Within hybrid DFT (HSE06), Rb₃Sc₂AlSb₃H₃ (space group R3) is found to have a unit cell volume (hexagonal axes, 36 atoms) of 1086 Å³. Within DFT (r2SCAN), A-site-ordered spinel CuInCr₄S₈ is found to have a unit cell volume (56 atoms) of 1022 Å³ and a volume per atom of 18.25 Å³. Zr₂O (space group P3̄m1) was studied in mBEEF, where its unit cell volume (3 atoms) equals 47.96 Å³. SnPtS₄ (space group Imma) was studied in PET-OMAD-S (machine-learned potential), where its unit cell volume equals 524.6 Å³ and its number of atoms in the cell equals 24. Rb₂RuO₂Cl₄ (space group I4/mmm) was studied in MACE-MPA-0 (machine-learned potential), where its unit cell volume (Z = 2) equals 547.3 Å³. antiperovskite Sr₃GeO (space group Pnma) was studied in PET-OMAD-S (machine-learned potential), where its unit cell volume equals 500.6 Å³ and its number of atoms in the cell equals 20. Within DFT (PBEsol), PbRuO₃ (space group I4/mcm) (remark: doubtful) is found to have a unit cell volume of 241.4 Å³ and a number of formula units Z of 4. Sr₃SiSe (space group Imma) was studied in PBE0, where its unit cell volume (20 atoms) equals 738.1 Å³. WRuNi₂ (space group I4/mmm) was studied in PET-OMat-S (machine-learned potential), where its unit cell volume (Z = 2) equals 102.2 Å³. Within DFT (LDA), Cu6AlSn (space group P-6m2) is found to have a unit cell volume of 100.7 Å³, a number of atoms in the cell of 8 and a volume per atom of 12.58 Å³. Al₄As₃P (space group P4̄3m) was studied in rev-vdW-DF2, where its unit cell volume equals 182.1 Å³, its number of formula units Z equals 1 and its volume per atom equals 22.76 Å³. Hg2Zn2SSe3 (space group R3m) was studied in DFT (r2SCAN), where its unit cell volume (hexagonal axes, 24 atoms) equals 604.3 Å³. Within r²SCAN+U, MgVCl₄ (space group P2/m) is found to have a unit cell volume (Z = 2) of 286.0 Å³ and a volume per atom of 23.83 Å³. Within PET-MAD-S 1.6 (machine-learned potential), fluorite cadmium(II) fluoride is found to have a unit cell volume of 155.9 Å³ and a number of atoms in the cell of 12. Sr2MnOsO6 (space group I-4) was studied in DFT (r2SCAN), where its unit cell volume equals 956.8 Å³ and its number of formula units Z equals 8. Within r²SCAN+SOC, ZrRhGa (space group P6̄2m) is found to have a unit cell volume (9 atoms) of 151.8 Å³. Ti₃AlC (space group Pm3̄m) was studied in DFT (PBEsol), where its unit cell volume (5 atoms) equals 71.02 Å³. CuC₃N₇H₂ (space group P2₁/c) was studied in r²SCAN+rVV10, where its unit cell volume (52 atoms) equals 512.2 Å³. CaHfN₂ (space group P4/nmm) was studied in DFT (r2SCAN), where its unit cell volume equals 125.8 Å³ and its number of formula units Z equals 2. Within hybrid DFT (HSE06), Hf₂Ti₃VIn₂C₂ (space group Fmmm) is found to have a unit cell volume (Z = 4) of 631.5 Å³ and a volume per atom of 15.79 Å³. Within DFT (PBEsol), TiNb₁₁ (space group Cmmm) is found to have a unit cell volume (Z = 2) of 418.2 Å³. Within PW91, GaInAsN (space group R3m) is found to have a unit cell volume (hexagonal axes) of 242.6 Å³ and a number of formula units Z of 3. Ca₂Pd₃Al₉ (space group Cmcm) was studied in DFT (r2SCAN), where its unit cell volume (56 atoms) equals 958.2 Å³. Within DFT (r2SCAN), Rb2CeF6 (space group Immm) is found to have a unit cell volume of 335.9 Å³ and a number of atoms in the cell of 18.